alpha-sodium metavanadate by HSE -> net magnetic moment per formula unit 0.00 μB
Y4As3 in R-3m by r²SCAN -> net moment 0.00 μB/formula unit
TaMn2Ga in P4/mmm by GGA-PBEsol -> net magnetic moment 2.15 μB per formula unit
Al5Se8 in R-3m by r2SCAN+rVV10 -> net moment 0.00 μB/formula unit
Ni2Co4Al3 in P-3m1 by vdW-DF-cx+SOC (remark: another spin order may be lower) -> magnetic moment per formula unit 4.15 μB
CoMn2V in Fm-3m by MS-PBEl (remark: doubtful) -> net magnetic moment 4.36 μB per formula unit
AuPtBa2 in Amm2 by r²SCAN -> magnetic moment per formula unit 0.00 μB
Al3AsSe6 in P31m by r2SCAN+rVV10 -> net moment per formula unit 0.00 μB
Mn2PbO6 in P-31m by HSE (remark: not the ground state) -> magnetic moment 6.00 μB per formula unit
CdNa2Se2 in I-42d by r2SCAN+rVV10 -> magnetic moment 0.00 μB/formula unit
CsRu3RhAs4 in Pma2 by r2SCAN+rVV10 -> net magnetic moment 0.00 μB/formula unit
Ni4CuBe8 in R-3m by r²SCAN -> net moment 0.00 μB per formula unit
Mg14CuMnO16 in P4/mmm by GGA-PBEsol -> magnetic moment per formula unit 4.31 μB
AlHgCuTe3 in P2221 by HSE -> magnetic moment per formula unit 0.00 μB
Cu2AlInF8 in Immm by GGA-PBE -> magnetic moment per formula unit 0.13 μB
SnNa2SbI in R3m by HSE06+D3 -> net magnetic moment 0.00 μB/formula unit